First-principles data

Ta16Li15O48 in #146
functional: r²SCAN
magnetization M: 0.0 Bohr magnetons per atom

Pd5CoSi3 in #38
functional: GGA-PBEsol
remark: the magnetic order is undecided
magnetization M: 0.1 Bohr magnetons per atom

Fe3Ni2Rh3 in Immm
functional: r²SCAN
magnetization M: 1.8 Bohr magnetons per atom

TiInNiS3 in #11
functional: r²SCAN
magnetization M: 0.0 Bohr magnetons per atom

FePt2 in P-62m
functional: r²SCAN
magnetization M: 1.3 Bohr magnetons per atom

CrCs4Se4 in #121
functional: GGA-PBEsol
magnetization M: 0.2 Bohr magnetons per atom

InNiTlI6 in #2
functional: r²SCAN+U
magnetization M: 0.0 Bohr magnetons per atom

La2MnRu2 in Immm
functional: r²SCAN
magnetization M: 0.0 Bohr magnetons per atom

Co2Pt in #227, all spins aligned parallel
functional: vdW-DF2
magnetization M: 1.3 Bohr magnetons per atom

V2S3 in #15
functional: r²SCAN
magnetization M: 0.8 Bohr magnetons per atom

TcSr2H6 in #225
functional: r²SCAN
magnetization M: 0.1 Bohr magnetons per atom

Cr3MnCu2Se8 in #166
functional: r²SCAN
magnetization M: 0.8 Bohr magnetons per atom

FeMgCaTe3 in #9
functional: r²SCAN
magnetization M: 0.0 Bohr magnetons per atom

Np2MnRb3Te6 in #12
functional: r²SCAN+rVV10
magnetization M: 1.0 Bohr magnetons per atom

Mn3O5 in #2
functional: r²SCAN
magnetization M: 0.0 Bohr magnetons per atom

CaTi2SnO6 in Pmc21
functional: r²SCAN
magnetization M: 0.0 Bohr magnetons per atom

Al in #227
functional: r²SCAN
magnetization M: 0.0 Bohr magnetons per atom

Sb6As2Te3 in #166
functional: r²SCAN+D4
magnetization M: 0.0 Bohr magnetons per atom

Hf2MnAu9 in P4/mmm, on the lattice of Nb2MnAu9
functional: LDA
magnetization M: 0.4 Bohr magnetons per atom

AgMgCo2Hf8 in #139
functional: r²SCAN
magnetization M: 0.1 Bohr magnetons per atom

TiICl2 in #2
functional: r²SCAN+U+rVV10
magnetization M: 0.2 Bohr magnetons per atom

MoCuBa2O6 in #36
functional: r²SCAN+U
magnetization M: 0.0 Bohr magnetons per atom

MnPd2F6 in C2/m
functional: r²SCANh
magnetization M: 0.0 Bohr magnetons per atom

Cu2RhSc in #99
functional: r²SCAN
magnetization M: 0.0 Bohr magnetons per atom

GaPdLiF6 in #163
functional: r²SCAN
magnetization M: 0.0 Bohr magnetons per atom

AlCuCoNb in #216
functional: r²SCAN
magnetization M: 0.0 Bohr magnetons per atom

CrMo2Se2S4 in R3m
functional: r²SCAN+rVV10
magnetization M: 0.0 Bohr magnetons per atom

FeCoSi in Pnma
functional: GGA-PBEsol
remark: doubtful: the run may have ended in a false, metastable or unconverged electronic or spin state
magnetization M: 0.6 Bohr magnetons per atom

CrTiO4H in #26
functional: r²SCAN+U
magnetization M: 0.0 Bohr magnetons per atom

Pd3TiSi3 in #11
functional: r²SCAN
magnetization M: 0.0 Bohr magnetons per atom

MgCaO2 in #31
functional: r²SCAN
magnetization M: 0.0 Bohr magnetons per atom

Ir3NiO6 in #10
functional: r²SCAN
magnetization M: 0.2 Bohr magnetons per atom